First-principles data

Calculations on CaEuTi2N4 in Pmm2 with DFT-r2SCAN yield an E_above_hull of 3 meV atom⁻¹, an E_coh per atom of 5.74 eV per atom, a N(EF) of 0.20 per eV per atom, a γ_band of 3.84 mJ/(mol K²) and a mass density of 5.24 g/cm^3.

With DFT-r2SCAN, we obtain for Sr2CaPd4Sn3 in P-4m2 an E_above_hull of 28 meV atom⁻¹, an E_coh per atom of 3.95 eV per atom, a N(EF) of 0.56 per eV per atom, a γ_band of 13.2 mJ/(mol K²), a mass density of 6.88 g/cm^3 and a ΔHf (incl. SOC) of -0.761 eV per atom.

With DFT-r2SCAN, we obtain for GaTaSe2 in P-6m2 an E_above_hull of 160 meV atom⁻¹, an E_coh per atom of 4.56 eV per atom, a N(EF) of 0.38 per eV per atom, a γ_band of 3.60 mJ/(mol K²), a mass density of 7.45 g/cm^3 and a ΔHf (incl. SOC) of -0.594 eV per atom.

With DFT-r2SCAN, we obtain for NdPt2B in P6222 (remark: 4f levels left out) an E_above_hull of 0.0 meV atom⁻¹, a N(EF) of 0.25 per eV per atom, a γ_band of 2.36 mJ/(mol K²), a mass density of 13.19 g/cm^3 and a ΔHf (incl. SOC) of -0.998 eV per atom.

Calculations on Y3Mg2Ir2PtZn in Amm2 with DFT-r2SCAN yield an E_above_hull of 4 meV atom⁻¹, an E_coh per atom of 4.95 eV per atom, a N(EF) of 0.60 per eV per atom, a γ_band of 12.78 mJ/(mol K²), a mass density of 8.81 g/cm^3 and a ΔHf (incl. SOC) of -0.802 eV per atom.

With DFT-r2SCAN, we obtain for ScZrInAl in P4mm an E_above_hull of 67 meV atom⁻¹, an E_coh per atom of 4.41 eV per atom, a N(EF) of 0.70 per eV per atom, a γ_band of 6.56 mJ/(mol K²) and a mass density of 5.59 g/cm^3.

With DFT-r2SCAN, we obtain for BaZn2 in C2/m an E_above_hull of 13 meV atom⁻¹, an E_coh per atom of 1.87 eV per atom, a N(EF) of 0.43 per eV per atom, a γ_band of 3.03 mJ/(mol K²) and a mass density of 5.26 g/cm^3.

Calculations on Sc3GaAl2 in P4/mmm with DFT-r2SCAN yield an E_above_hull of 39 meV atom⁻¹, an E_coh per atom of 4.21 eV per atom, a N(EF) of 0.38 per eV per atom, a γ_band of 5.40 mJ/(mol K²) and a mass density of 3.77 g/cm^3.

Experiment gives Fe3Al (Fm-3m) a density of 6.72 g/cm³. Calculations on Fe3Al in Immm with DFT-r2SCAN yield an E_above_hull of 19 meV atom⁻¹, an E_coh per atom of 4.57 eV per atom, a N(EF) of 0.43 per eV per atom, a γ_band of 4.04 mJ/(mol K²) and a mass density of 6.62 g/cm^3.

With DFT-r2SCAN, we obtain for BaRhIrGe2 in I-4m2 an E_above_hull of 0.0 meV atom⁻¹, an E_coh per atom of 5.24 eV per atom, a N(EF) of 0.21 per eV per atom, a γ_band of 2.50 mJ/(mol K²), a mass density of 8.97 g/cm^3 and a ΔHf (incl. SOC) of -0.756 eV per atom.

With DFT-r2SCAN, we obtain for Ru4CuAl5 in P4/mmm an E_above_hull of 40 meV atom⁻¹, an E_coh per atom of 5.37 eV per atom, a N(EF) of 0.60 per eV per atom, a γ_band of 14.0 mJ/(mol K²) and a mass density of 7.57 g/cm^3.

With DFT-r2SCAN, we obtain for Sr2Cu2Zn15 in R-3m an E_above_hull of 55 meV atom⁻¹, an E_coh per atom of 1.93 eV per atom, a N(EF) of 0.33 per eV per atom, a γ_band of 14.8 mJ/(mol K²) and a mass density of 6.91 g/cm^3.

With DFT-r2SCAN, we obtain for NiPdCuSn in F-43m an E_above_hull of 69 meV atom⁻¹, an E_coh per atom of 4.17 eV per atom, a N(EF) of 0.44 per eV per atom, a γ_band of 4.20 mJ/(mol K²), a mass density of 10.11 g/cm^3 and a ΔHf (incl. SOC) of -0.193 eV per atom.

With r²SCAN+rVV10, we obtain for Sr2AlTe4 in P21/m an E_above_hull of 58 meV atom⁻¹, an E_coh per atom of 3.84 eV per atom, a N(EF) of 0.06 per eV per atom, a γ_band of 0.98 mJ/(mol K²), a mass density of 5.08 g/cm^3 and a ΔHf (incl. SOC) of -1.309 eV per atom.

With DFT-r2SCAN, we obtain for Y2FeCu in Amm2 an E_above_hull of 107 meV atom⁻¹, an E_coh per atom of 4.22 eV per atom, a N(EF) of 0.68 per eV per atom, a γ_band of 6.40 mJ/(mol K²) and a mass density of 5.65 g/cm^3.

Calculations on YPt2In2 in P4/nmm with DFT-r2SCAN yield an E_above_hull of 153 meV atom⁻¹, an E_coh per atom of 4.85 eV per atom, a N(EF) of 0.44 per eV per atom, a γ_band of 5.20 mJ/(mol K²), a mass density of 11.01 g/cm^3 and a ΔHf (incl. SOC) of -0.777 eV per atom.